DFT results

At the r²SCAN level, the (001) surface of Ti2Rh (I4/mmm) (14.5 Å film) shows a density of states within about 0.2 eV of the Fermi level of 1.106 states/eV per atom.
According to LAK, MoCo2Au2 (P-3m1, trigonal) has a density of states within about 0.2 eV of the Fermi level of 0.711 states/eV per atom, a spin polarisation near the Fermi level of -31.37 % and a largest spin moment on one atom of 1.983 μB.
At the HSE06 level, Pb5Ge3Si2 (R3m) (on the lattice of Sn5Ge3Si2) (remark: doubtful) shows a density of states within about 0.2 eV of the Fermi level of 0.344 states/eV per atom.
At the WC level, Pt3Ge2 (P-3m1, trigonal) (at the lattice parameters of Rh3Ge2) shows a density of states within about 0.2 eV of the Fermi level of 0.641 states/eV per atom.
According to r²SCAN, VAu (R-3m, rhombohedral) (remark: doubtful) has a density of states within about 0.2 eV of the Fermi level of 1.141 states/eV per atom.
According to r2SCAN+rVV10, Zr2Sn (I4/mmm, tetragonal) (at the lattice parameters of Ta2Sn) has a density of states within about 0.2 eV of the Fermi level of 0.644 states/eV per atom and a mean Fermi velocity of 3.660 10⁵ m/s.
According to GAM, NiSiP2 (P-4m2, tetragonal) (+1% equibiaxial strain in (001)) has a density of states within about 0.2 eV of the Fermi level of 0.448 states/eV per atom, a mean Fermi velocity of 4.613 10⁵ m/s, an energy relative to the unstrained cell of 1.506 meV/atom and a mean in-plane stress, positive in tension of 1.319 GPa.
According to vdW-DF3-opt2, the (10-10) surface of Ni3Cu5In4 (P-3m1) (11.1 Å film) has a density of states within about 0.2 eV of the Fermi level of 0.500 states/eV per atom.